ordered Zr0.75Ti0.25Ru (space group Pmmm) | r²SCAN | ΔE_hull: 32 meV atom⁻¹ | cohesive energy per atom: 6.59 eV/atom | Fermi-level density of states: 0.25 per eV per atom | band-structure Sommerfeld coefficient γ_band: 1.18 mJ/(mol K²) | density: 9.06 g cm⁻³
Pt2YCaP2 (space group P-3m1) | r²SCAN | ΔE_hull: 1 meV atom⁻¹ | cohesive energy per atom: 5.46 eV/atom | Fermi-level density of states: 0.17 per eV per atom | band-structure Sommerfeld coefficient γ_band: 2.46 mJ/(mol K²) | density: 8.26 g cm⁻³ | formation enthalpy with spin-orbit coupling: -1.389 eV/atom
AuRhCa (space group Imma) | r²SCAN | ΔE_hull: 21 meV atom⁻¹ | cohesive energy per atom: 4.23 eV/atom | Fermi-level density of states: 0.69 per eV per atom | band-structure Sommerfeld coefficient γ_band: 4.86 mJ/(mol K²) | density: 9.81 g cm⁻³ | formation enthalpy with spin-orbit coupling: -0.604 eV/atom
WY3C3 (space group Cmcm) | r²SCAN | ΔE_hull: 0.0 meV atom⁻¹ | cohesive energy per atom: 6.64 eV/atom | Fermi-level density of states: 0.31 per eV per atom | band-structure Sommerfeld coefficient γ_band: 5.11 mJ/(mol K²) | density: 6.69 g cm⁻³ | formation enthalpy with spin-orbit coupling: -0.467 eV/atom
Rh2ZnNiBi8 (space group I4/mmm) | PBEsol+DMFT | coefficient of the T-linear term in the electronic heat capacity: 12.77 mJ/(mol K²)
RuYLa (space group P-62m) | r²SCAN | ΔE_hull: 109 meV atom⁻¹ | cohesive energy per atom: 5.00 eV/atom | Fermi-level density of states: 0.71 per eV per atom | band-structure Sommerfeld coefficient γ_band: 5.01 mJ/(mol K²) | density: 7.13 g cm⁻³
KC3O5N4H (space group P-1) | r²SCAN | CV at 50 K: 59 J/(mol K) | CV at 100 K: 101 J/(mol K) | CV at 200 K: 146 J/(mol K) | CV at 298 K: 182 J/(mol K) | CV at 600 K: 263 J/(mol K) | CV at 1000 K: 308 J/(mol K)
AlB2-type hafnium diboride (HfB2) (space group P6/mmm) | r²SCAN | CV at 50 K: 5.4 J/(mol K) | CV at 100 K: 16.5 J/(mol K) | CV at 200 K: 33.9 J/(mol K) | CV at 298 K: 48.0 J/(mol K) | CV at 600 K: 65.7 J/(mol K) | CV at 1000 K: 71.4 J/(mol K); vs measured: heat capacity = 11.89 cal/(mol K) (293 K)
titanium(I) fluoride (TiF) (space group R-3m), under biaxial strain of +2% in the (0001) plane | PBEsol+DMFT | coefficient of the T-linear term in the electronic heat capacity: 0.850 mJ/(mol K²)
AuPd (space group I41/amd) | PBEsol+DMFT | coefficient of the T-linear term in the electronic heat capacity: 1.486 mJ/(mol K²)
Co2Mo2W (space group I4mm), (110) face, 4.4 Å slab | PBEsol+DMFT | coefficient of the T-linear term in the electronic heat capacity: 13.970 mJ/(mol K²)
Ag2Ca3Ge4 (space group C2/m) | r²SCAN | ΔE_hull: 39 meV atom⁻¹ | cohesive energy per atom: 3.56 eV/atom | Fermi-level density of states: 0.46 per eV per atom | band-structure Sommerfeld coefficient γ_band: 9.90 mJ/(mol K²) | density: 5.09 g cm⁻³
Sc5Ge3 (space group P63/mcm) | r²SCAN | CV at 50 K: 41.6 J/(mol K) | CV at 100 K: 116.8 J/(mol K) | CV at 200 K: 171.2 J/(mol K) | CV at 298 K: 186.4 J/(mol K) | CV at 600 K: 196.0 J/(mol K) | CV at 1000 K: 198.4 J/(mol K)
TaAgNiCu (space group I-4m2), on the lattice of TaRhNiCu | PBEsol+DMFT | coefficient of the T-linear term in the electronic heat capacity: 11.116 mJ/(mol K²)
La4As3 (space group I-43d) | r²SCAN+rVV10 | ΔE_hull: 21 meV atom⁻¹ | cohesive energy per atom: 5.28 eV/atom | Fermi-level density of states: 1.05 per eV per atom | band-structure Sommerfeld coefficient γ_band: 17.43 mJ/(mol K²) | density: 6.70 g cm⁻³
Li6PaO6 (space group R-3m) | r²SCAN | ΔE_hull: 17 meV atom⁻¹ | cohesive energy per atom: 4.99 eV/atom | Fermi-level density of states: 0.20 per eV per atom | band-structure Sommerfeld coefficient γ_band: 6.1 mJ/(mol K²) | density: 4.02 g cm⁻³ | formation enthalpy with spin-orbit coupling: -2.486 eV/atom